Calculated properties

With r2SCAN, we obtain for the (101̄0) Al₃Ni₂Ce surface in P6/mmm, #191 (CeAl termination above Ni) a vacuum work function of 3.44 eV.
Calculations on Li₂Ni₃P₄O₁₄ in P2₁/c, #14 with r²SCAN+U yield an energy above the convex hull of 0.0 meV per atom and a ρ of 3.63 g/cc.
Calculations on Mn₅Ba₆O₁₆ in Cmce, #64 with HSE06 yield a magnitude of the largest Mn magnetic moment within atomic spheres of 2.58 μB.
Calculations on Rb₅AsS₄Cl₂ in Amm2, #38 with r²SCAN+rVV10 yield an average Rb Bader charge of 0.84 e, an average As Bader charge of 1.24 e, an average S Bader charge of -0.92 e and an average Cl Bader charge of -0.86 e.
Calculations on Pb₃HgZr₅ in P6₃/mcm, #193 with r2SCAN yield a ρ of 10.34 g/cc, a decomposition energy (negative if stable) of -38 meV per atom, an E_coh per atom of 4.53 eV/atom and a density of states at the Fermi level of 0.65 per eV per atom.
With HSE06 with spin–orbit coupling, we obtain for electron transport in Al₂Ca₅P₆ in Pbam, #55 a peak τ-scaled power factor σS²/τ at 300 K of 7.3 ×10¹⁰ W/(m K² s), a peak τ-scaled power factor σS²/τ at 600 K of 16 ×10¹⁰ W/(m K² s) and a peak τ-scaled power factor σS²/τ at 900 K of 23 ×10¹⁰ W/(m K² s).
With r²SCAN+rVV10, we obtain for monoclinic TaSe₃(001) grown on CsCl-type SmRh(110) an interfacial work of separation of 1.99 J m-2, a shortest film–substrate distance of 2.43 angstrom and a contact potential difference Φ(TaSe₃) − Φ(SmRh) of 2.24 eV.
With r²SCAN with HSE06 band edges, we obtain for a Be-for-B substitution in Ba₃Si₂B₆O₁₆ in P1̄, #2 (crystallographic site 2i, (x, y, z) = (0.32, 0.76, 0.3)) a ZPL (e⁻ capture at q = 0) of 6.17 eV, a relaxation energy for electron capture in charge state 0 of 1.10 eV, a ⟨ħω⟩ (e⁻ capture, initial q = 0) of 92 meV, a lower-bound Huang-Rhys factor for capture of an electron by the defect with charge 0 of 12.1, a classical ΔE_b for nonradiative electron capture at charge 0 of 5.82 eV and a free-to-bound emission peak (radiative electron capture, initial q = 0) of 5.07 eV.